DFT results

Zn3RhBa2 (Fmmm, orthorhombic) by r2SCAN meta-GGA -> C44 13.4 GPa, C55 9.7 GPa, C66 13.3 GPa
Al5Ir6Hf (Immm, orthorhombic) by r2SCAN meta-GGA -> C44 124 GPa, C55 166 GPa, C66 128 GPa
IrRh2Fe2Y2B4 (Fmmm, orthorhombic) by r2SCAN meta-GGA -> C11 395 GPa, C12 126 GPa, C13 131 GPa, C22 332 GPa, C23 132 GPa, C33 362 GPa
RuFeZrHf (F-43m, cubic) by r2SCAN meta-GGA -> C11 304 GPa, C12 105 GPa, C44 64.3 GPa
Ga2Ag4La (Cmmm, orthorhombic) by r2SCAN meta-GGA -> C11 133 GPa, C12 78.0 GPa, C13 42.7 GPa, C22 115 GPa, C23 77.8 GPa, C33 131 GPa
CrMg2SrN4 (Pmn2_1, orthorhombic) by r2SCAN meta-GGA -> C11 184 GPa, C12 115 GPa, C13 94.7 GPa, C22 138 GPa, C23 50.1 GPa, C33 206 GPa
Zn3Ti2Zr3 (Immm, orthorhombic) by r2SCAN meta-GGA -> C11 147 GPa, C12 111 GPa, C13 76.1 GPa, C22 190 GPa, C23 43.0 GPa, C33 200 GPa
Cs3PO3S (P2_1/m, monoclinic) by r2SCAN meta-GGA -> C46 -0.3 GPa
CaAlSiN3 (P21) by r2SCAN meta-GGA -> C11 313 GPa, C12 107 GPa, C13 128 GPa, C22 355 GPa, C23 76.2 GPa, C33 352 GPa
AgYCaS3 (C2/m, monoclinic) by r2SCAN meta-GGA -> C11 107 GPa, C12 33.7 GPa, C13 51.5 GPa, C22 123 GPa, C23 41.6 GPa, C33 109 GPa
Ga5Y4Ge2 (P2/m, monoclinic) by r2SCAN meta-GGA -> C11 115 GPa, C12 59.7 GPa, C13 47.9 GPa, C22 131 GPa, C23 49.1 GPa, C33 140 GPa
GaNiNb4 (P4/mcc, tetragonal) by r2SCAN meta-GGA -> C11 303 GPa, C12 129 GPa, C13 121 GPa, C33 328 GPa, C44 115 GPa, C66 109 GPa